Calculated properties

r²SCAN+rVV10 gives Y6BeBr10 in P-1 a dNN(Y–Be) of 2.63 Å and a dNN(Y–Br) of 2.79 Å. r2SCAN gives orthorhombic RbCdInF₆ in Imma, orthorhombic a dNN(In–F) of 2.06 Å, a dNN(Cd–F) of 2.16 Å and a dNN(Rb–F) of 2.78 Å. r2SCAN gives monoclinic Y₆GeSi₂S₃ in C2/m, monoclinic a dNN(Y–Ge) of 2.85 Å, a dNN(Y–Si) of 2.85 Å and a dNN(Y–S) of 2.87 Å. r²SCAN+U predicts that monoclinic CaVF₆ in C2/m, monoclinic has a dNN(V–F) of 1.84 Å and a dNN(Ca–F) of 2.24 Å. r²SCAN+rVV10 gives monoclinic KGe₂Cl₆ in C2/m, monoclinic a dNN(Ge–Cl) of 2.25 Å and a dNN(K–Cl) of 3.10 Å. r2SCAN predicts that tetragonal YZr₈ in I4/mmm, tetragonal has a nearest-neighbour spacing d(Zr–Zr) of 3.13 Å and a dNN(Y–Zr) of 3.29 Å. r2SCAN predicts that tetragonal SrZn₄Si₃ in P4/mmm, tetragonal has a nearest-neighbour spacing d(Si–Si) of 2.39 Å, a dNN(Zn–Si) of 2.52 Å and a dNN(Sr–Si) of 3.29 Å. r2SCAN predicts that trigonal BaLaAl₂Ge₂ in P3̄m1, trigonal has a dNN(Al–Ge) of 2.48 Å, a dNN(La–Al) of 3.34 Å and a dNN(Ba–Ge) of 3.56 Å. r2SCAN predicts that monoclinic HfCu₃Zn in P2₁/m, monoclinic has a nearest-neighbour spacing d(Cu–Cu) of 2.42 Å, a dNN(Cu–Zn) of 2.45 Å and a dNN(Hf–Cu) of 2.67 Å. r2SCAN predicts that orthorhombic SrMgAgGa₂ in Imm2, orthorhombic has a dNN(Ag–Ga) of 2.63 Å, a nearest-neighbour spacing d(Ga–Ga) of 2.65 Å, a dNN(Mg–Ga) of 2.71 Å and a dNN(Sr–Ga) of 3.37 Å. r2SCAN gives rhombohedral AgZr₄S₈ in R3̄m, rhombohedral a dNN(Zr–S) of 2.57 Å and a dNN(Ag–S) of 2.76 Å. r2SCAN gives hexagonal Sc₂IrGa₃ in P6₃/mmc, hexagonal a nearest-neighbour spacing d(Ga–Ga) of 2.58 Å, a dNN(Ir–Ga) of 2.60 Å and a dNN(Sc–Ga) of 2.95 Å.